DFT results

With r2SCAN, we obtain for V₃GeH (space group P4₂/mmc, #131) a magnetic moment per atom of 0.0 Bohr magnetons per atom.
Calculations on Nb₂MnCa₂O₈ (space group C2/c, #15) with r²SCAN+U yield a magnetic moment per atom of 0.0 Bohr magnetons per atom.
Calculations on K2Cu3SnO6 (space group P-3m1) with r²SCAN+U+rVV10 yield a magnetic moment per atom of 0.0 Bohr magnetons per atom.
Calculations on Mo₃TiHf₂C₆ (space group P6₃/mcm, #193) with r2SCAN yield a magnetic moment per atom of 0.0 Bohr magnetons per atom.
With r2SCAN, we obtain for Ga₂FeSc (space group Pnma, #62) a magnetic moment per atom of 0.6 Bohr magnetons per atom.
With r²SCAN+rVV10, we obtain for Pt3Fe4 (space group R3) a magnetic moment per atom of 1.9 Bohr magnetons per atom.
With HSE06+D3, we obtain for ordered Mg₀.₂Zn₀.₈O (space group P3m1, #156) a magnetic moment per atom of 0.0 Bohr magnetons per atom.
Calculations on NbZr₂N₃ (space group R3m, #160) with r2SCAN yield a magnetic moment per atom of 0.0 Bohr magnetons per atom.
Calculations on Co₂CuO₄H (space group P321, #150) with r²SCAN+U yield a magnetic moment per atom of 0.0 Bohr magnetons per atom.
Calculations on CuGa₂Se₄O₁₂ (space group P2₁/c, #14) with r²SCAN+rVV10 yield a magnetic moment per atom of 0.0 Bohr magnetons per atom.
Calculations on ReRbCl₆ (space group R3̄, #148) with r²SCAN+rVV10 yield a magnetic moment per atom of 0.2 Bohr magnetons per atom.
Calculations on Tl2PbVCl6 (space group P-1) with r²SCAN+U+rVV10 yield a magnetic moment per atom of 0.0 Bohr magnetons per atom.
With r2SCAN, we obtain for LaSrC₄ (space group Imma, #74) a magnetic moment per atom of 0.0 Bohr magnetons per atom.
With r²SCAN+rVV10, we obtain for Ir₂AsO₅ (space group Immm, #71) a magnetic moment per atom of 0.0 Bohr magnetons per atom.
Calculations on Co₃CaP₂ (space group C2/m, #12) with r2SCAN yield a magnetic moment per atom of 0.0 Bohr magnetons per atom.
With r2SCAN, we obtain for Yb₂CuB₂O₆ (space group C2/m, #12) a magnetic moment per atom of 0.1 Bohr magnetons per atom.
Calculations on kambaldaite (NaNi₄(CO₃)₃(OH)₃·3H₂O) with r²SCAN+U+rVV10 yield a magnetic moment per atom of 0.0 Bohr magnetons per atom.
Calculations on the (100) surface of Fe5Ga (space group C2/m) (13.8 Å film) with r2SCAN yield a magnetic moment per atom of 2.2 Bohr magnetons per atom.
Calculations on Ag₁₀Mn (space group C2/m, #12) (cell parameters taken from MnPd₁₀) with PBEsol yield a magnetic moment per atom of 0.4 Bohr magnetons per atom.
With GAM, we obtain for IrCr₅ (space group P4/mmm, #123) ((100) plane strained biaxially by -3%, remaining dimensions unchanged) (remark: doubtful) a magnetic moment per atom of 0.5 Bohr magnetons per atom.
With r2SCAN, we obtain for VAlAc₃S₇ (space group P6₃, #173) a magnetic moment per atom of 0.0 Bohr magnetons per atom.
Calculations on La6Sc2Mg (space group C2/m) with r2SCAN yield a magnetic moment per atom of 0.0 Bohr magnetons per atom.
With HSE06, we obtain for AgNi₆Ir (space group P4/mmm, #123) (remark: doubtful) a magnetic moment per atom of 0.8 Bohr magnetons per atom.
With r2SCAN, we obtain for AlMg₂CuTe₄ (space group I4̄, #82) a magnetic moment per atom of 0.0 Bohr magnetons per atom.
With r2SCAN, we obtain for Co₄IrTa (space group F4̄3m, #216) ((001) plane strained biaxially by +1.5%, remaining dimensions unchanged) a magnetic moment per atom of 1.3 Bohr magnetons per atom.
With r2SCAN, we obtain for Sc4HfGa5 (space group P4/mmm) a magnetic moment per atom of 0.0 Bohr magnetons per atom.
With r2SCAN, we obtain for GaFeSc₄ (space group P1̄, #2) a magnetic moment per atom of 0.0 Bohr magnetons per atom.
Calculations on Sr2YMnO5 (space group Cmc21) with r²SCAN+U yield a magnetic moment per atom of 0.0 Bohr magnetons per atom.
With r2SCAN, we obtain for VSe (vanadium monoselenide) (space group P6₃/mmc, #194) a magnetic moment per atom of 0.0 Bohr magnetons per atom.
Calculations on Cs2K3NiAs2 (space group P63/mmc) with r²SCAN+rVV10 yield a magnetic moment per atom of 0.0 Bohr magnetons per atom.
With r2SCAN, we obtain for dhcp La (space group P63/mmc) a magnetic moment per atom of 0.0 Bohr magnetons per atom.
With r2SCAN, we obtain for Ni₄Mn (space group Immm, #71) a magnetic moment per atom of 1.3 Bohr magnetons per atom. When Ni0.8Mn0.2 (alloy) is measured, the saturation moment per atom is 0.43 μB (96 K, at elevated temperature, not extrapolated to 0 K, magnetization).